Calculated properties

C10H5F5Fe [P21/m]
functional: r2SCAN+rVV10 shifted to the HSE06 gap
n(0): 1.72
high-frequency relative permittivity: 2.96
refractive index at 589 nm: 1.75
long-wavelength Δn: 0.151
double refraction for 589 nm light: 0.181
Abbe coefficient: 37

BaRh2(P2O7)2 [P-1]
functional: r2SCAN shifted to the HSE06 gap
n(0): 1.79
high-frequency relative permittivity: 3.21
refractive index at 589 nm: 1.83
long-wavelength Δn: 0.073
double refraction for 589 nm light: 0.087
Abbe coefficient: 28

Mg2CdSe3 [Cc]
functional: r2SCAN+rVV10 shifted to the HSE06 gap
n(0): 2.20
high-frequency relative permittivity: 4.86
refractive index at 589 nm: 2.32
long-wavelength Δn: 0.005
double refraction for 589 nm light: 0.007
Abbe coefficient: 12

LiMnBr3 [P21/m]
functional: r2SCAN+U+rVV10 shifted to the HSE06 gap
n(0): 1.88
high-frequency relative permittivity: 3.53
refractive index at 589 nm: 1.92
long-wavelength Δn: 0.021
double refraction for 589 nm light: 0.023
Abbe coefficient: 31

Ca2CuF6 [Cmce]
functional: r2SCAN shifted to the HSE06 gap
n(0): 1.46
high-frequency relative permittivity: 2.13
refractive index at 589 nm: 1.47
long-wavelength Δn: 0.017
double refraction for 589 nm light: 0.018
Abbe coefficient: 100

Cs3Li2PuCl9 [P-3m1]
functional: r2SCAN+rVV10 shifted to the HSE06 gap
n(0): 1.76
high-frequency relative permittivity: 3.09
refractive index at 589 nm: 1.82
long-wavelength Δn: 0.028
double refraction for 589 nm light: 0.047
direct optical absorption onset E_onset at 1 μm⁻¹: 2.52 eV

BaZrF6 [Cmme]
functional: r2SCAN shifted to the HSE06 gap
n(0): 1.55
high-frequency relative permittivity: 2.39
refractive index at 589 nm: 1.56
long-wavelength Δn: 0.021
double refraction for 589 nm light: 0.022
Abbe coefficient: 83

K2TeSe2 [Cmc21]
functional: r2SCAN+rVV10 shifted to the HSE06 gap
n(0): 2.76
high-frequency relative permittivity: 7.59
refractive index at 589 nm: 3.24
long-wavelength Δn: 1.092
double refraction for 589 nm light: 1.686
direct optical absorption onset E_onset at 1 μm⁻¹: 1.47 eV

Ca6HfO8 [Fm-3m]
functional: r2SCAN shifted to the HSE06 gap
n(0): 1.81
high-frequency relative permittivity: 3.26
refractive index at 589 nm: 1.83
Abbe coefficient: 45
direct optical absorption onset E_onset at 1 μm⁻¹: 6.22 eV
calculated offset of the absorption onset above the band gap: 0.37 eV

K3Dy2HoSe6 [C2/m]
functional: r2SCAN+rVV10 shifted to the HSE06 gap
n(0): 2.28
high-frequency relative permittivity: 5.19
refractive index at 589 nm: 2.42
long-wavelength Δn: 0.124
double refraction for 589 nm light: 0.170
Abbe coefficient: 12

PbMoO3(SeO3) [P-1]
functional: r2SCAN shifted to the HSE06 gap
n(0): 2.20
high-frequency relative permittivity: 4.85
refractive index at 589 nm: 2.30
long-wavelength Δn: 0.129
double refraction for 589 nm light: 0.156
Abbe coefficient: 16

Pb4Eu3BiO14 [R-3m]
functional: r2SCAN shifted to the HSE06 gap
n(0): 2.20
high-frequency relative permittivity: 4.82
refractive index at 589 nm: 2.30
long-wavelength Δn: 0.003
double refraction for 589 nm light: 0.022
direct optical absorption onset E_onset at 1 μm⁻¹: 2.60 eV

Sr3MoN4 [C2/c]
functional: r2SCAN shifted to the HSE06 gap
n(0): 2.27
high-frequency relative permittivity: 5.15
refractive index at 589 nm: 2.39
long-wavelength Δn: 0.039
double refraction for 589 nm light: 0.046
Abbe coefficient: 13

C11H10N2 [P-1]
functional: r2SCAN+rVV10 shifted to the HSE06 gap
n(0): 1.82
high-frequency relative permittivity: 3.31
refractive index at 589 nm: 1.88
long-wavelength Δn: 0.506
double refraction for 589 nm light: 0.575
Abbe coefficient: 19

RbBiH2F8 [P-1]
functional: r2SCAN+rVV10 shifted to the HSE06 gap
n(0): 1.47
high-frequency relative permittivity: 2.16
refractive index at 589 nm: 1.49
long-wavelength Δn: 0.043
double refraction for 589 nm light: 0.044
Abbe coefficient: 46

Gd2Ni2O5 [P4/mmm]
functional: r2SCAN+U shifted to the HSE06 gap
n(0): 2.34
high-frequency relative permittivity: 5.50
refractive index at 589 nm: 2.47
long-wavelength Δn: 0.089
double refraction for 589 nm light: 0.130
direct optical absorption onset E_onset at 1 μm⁻¹: 2.76 eV

CsTlGeOSe2 [C2/m]
functional: r2SCAN+rVV10 shifted to the HSE06 gap
n(0): 2.25
high-frequency relative permittivity: 5.05
refractive index at 589 nm: 2.39
long-wavelength Δn: 0.220
double refraction for 589 nm light: 0.251
Abbe coefficient: 11

benitoite-type BaZrSi3O9
functional: r2SCAN shifted to the HSE06 gap
n(0): 1.66
high-frequency relative permittivity: 2.76
refractive index at 589 nm: 1.68
long-wavelength Δn: 0.000
double refraction for 589 nm light: 0.001
Abbe coefficient: 60
observed: refractive index = 1.6751 (bazirite, at 589 nm, in the basal plane)

Bi2Ge2O7 [C2/m]
functional: r2SCAN shifted to the HSE06 gap
n(0): 2.05
high-frequency relative permittivity: 4.20
refractive index at 589 nm: 2.11
long-wavelength Δn: 0.097
double refraction for 589 nm light: 0.108
Abbe coefficient: 24

Cs7Ni4F15 [P21/c]
functional: r2SCAN+U shifted to the HSE06 gap
n(0): 1.55
high-frequency relative permittivity: 2.39
refractive index at 589 nm: 1.56
long-wavelength Δn: 0.005
double refraction for 589 nm light: 0.005
Abbe coefficient: 75

Cs4PbU3O12 [Im-3m]
functional: r2SCAN shifted to the HSE06 gap with spin–orbit coupling
n(0): 2.11
high-frequency relative permittivity: 4.44
refractive index at 589 nm: 2.18
Abbe coefficient: 19
direct optical absorption onset E_onset at 1 μm⁻¹: 3.43 eV
calculated offset of the absorption onset above the band gap: 0.18 eV

(NH4)2Mo4O13 [P-1]
functional: r2SCAN+rVV10 shifted to the HSE06 gap
n(0): 2.04
high-frequency relative permittivity: 4.15
refractive index at 589 nm: 2.10
long-wavelength Δn: 0.043
double refraction for 589 nm light: 0.046
Abbe coefficient: 24

C12H23Al2NO [P-1]
functional: r2SCAN+rVV10 shifted to the HSE06 gap
n(0): 1.65
high-frequency relative permittivity: 2.72
refractive index at 589 nm: 1.68
long-wavelength Δn: 0.174
double refraction for 589 nm light: 0.197
Abbe coefficient: 33

C11H16ClN3O6S2 [P-1]
functional: r2SCAN+rVV10 shifted to the HSE06 gap
n(0): 1.72
high-frequency relative permittivity: 2.95
refractive index at 589 nm: 1.76
long-wavelength Δn: 0.246
double refraction for 589 nm light: 0.294
Abbe coefficient: 24